- La$_3$Ru$_2$Zn$_4$ (C2/m, #12): SG4 conventional cell volume (Z = 2) 378.5 Å³
- AlBr$_3$ (P2$_1$/c, #14): LAK conventional cell volume (16 atoms) 526.9 Å³
- Mn$_3$FeSb$_4$ (Cmce, #64): r²SCAN unit cell volume (Z = 4) 671.4 Å³
- Zn$_5$HgTe$_6$ (P3m1, #156): DFT-LDA volume of the conventional unit cell 332.1 Å³, number of atoms in the cell 12
- SnSb$_2$Te$_4$ (R$\bar{3}$m, #166): DFT-LDA conventional cell volume (hexagonal axes, 21 atoms) 653.2 Å³, volume per atom 31.10 Å³
- Td-TaIrTe$_4$: PET-OMat-S+D3(BJ) (machine-learned potential) cell volume 605.3 Å³, number of formula units Z 4, volume per atom 25.22 Å³
- In$_2$Al$_3$As$_4$Sb (Imm2, #44): r²SCAN conventional cell volume (20 atoms) 525.5 Å³
- VOBr$_2$ (Immm, #71): rVV10 unit cell volume (8 atoms) 169.6 Å³
- Bi2O2S (P-3m1): GGA-PBE volume of the unit cell (Z = 1) 96.93 Å³
- LiLa$_2$Ni$_4$Ge$_3$ (P$\bar{4}$m2, #115): r²SCAN cell volume 169.3 Å³, number of formula units Z 1
- PtGaTaTe$_5$ (C2/m, #12): r²SCAN+rVV10 cell volume V 2645 Å³, number of atoms in the cell 96
- Os4GeSi3 (R3): GGA-PBEsol conventional cell volume (hexagonal axes) 327.5 Å³, number of formula units Z 3
- CuNBr (P-3m1): r²SCAN+D4 unit-cell volume 128.7 Å³, number of formula units Z 2, volume per atom 21.45 Å³
- TiV$_4$CrGa$_2$ (R3m, #160): r²SCAN volume of the conventional unit cell (hexagonal axes) 346.6 Å³, number of atoms in the cell 24
- Tl$_4$BaV$_2$O$_8$ (P4$_2$/mnm, #136): r²SCAN volume of the conventional unit cell (Z = 2) 590.1 Å³
- In2Te5 (I4/m): PET-OMAD-S (machine-learned potential) unit-cell volume (14 atoms) 464.0 Å³
- PdIrSi$_2$ (P2$_1$/m, #11): GGA-PBE volume of the conventional unit cell (8 atoms) 118.9 Å³, volume per atom 14.86 Å³
- LaScCu2O2Te2 (P4mm): MACE-MPA-0 (machine-learned potential) unit-cell volume 153.5 Å³, number of atoms in the cell 8
- AsBrCd2 (P3m1): MACE-MPA-0 (machine-learned potential) cell volume 112.5 Å³, number of atoms in the cell 4, volume per atom 28.12 Å³
- CdS (P63mc): GGA-PBEsol conventional cell volume 397.0 Å³, number of formula units Z 8, volume per atom 24.81 Å³
- hexagonal Na$_3$Sb (P6$_3$/mmc, #194): r²SCAN+rVV10 volume of the conventional unit cell 230.0 Å³, number of formula units Z 2, volume per atom 28.75 Å³
- CaSb$_2$HfO$_6$ (R3, #146): MACE-MPA-0 (machine-learned potential) conventional cell volume (hexagonal axes, Z = 3) 507.3 Å³
- ZrZn$_2$Ga (Fm$\bar{3}$m, #225): HSE volume of the conventional unit cell 270.9 Å³, number of atoms in the cell 16
- Ga$_2$AlAs$_2$Sb (Pmn2$_1$, #31): GGA-PBEsol volume of the unit cell (12 atoms) 297.4 Å³, volume per atom 24.78 Å³
- TiAlMoNi (Cmm2, #35): AM05 cell volume (24 atoms) 330.7 Å³
- SrAl2TiO6 (P4/mmm): SevenNet-l3i5 (machine-learned potential) volume of the conventional unit cell 100.0 Å³, number of atoms in the cell 10
- Sc$_3$As$_2$S (Immm, #71): r²SCAN volume of the unit cell (Z = 2) 235.1 Å³
- AlGa$_3$N$_4$ (Pm, #6): GFN1-xTB (tight binding) unit cell volume 102.4 Å³, number of formula units Z 1, volume per atom 12.80 Å³
- Y$_3$InO$_6$ (R$\bar{3}$, #148): r²SCAN+rVV10 unit cell volume (hexagonal axes, 60 atoms) 862.8 Å³
- Na$_5$H$_4$Cl (Immm, #71): SevenNet-0 (machine-learned potential) cell volume V (20 atoms) 331.5 Å³
- Ca2YN2 (R-3m): r²SCAN unit-cell volume (hexagonal axes, 15 atoms) 301.6 Å³
- RuPtGeSi (P2$_1$, #4): MACE-MPA-0+D3(BJ) (machine-learned potential) conventional cell volume (8 atoms) 110.7 Å³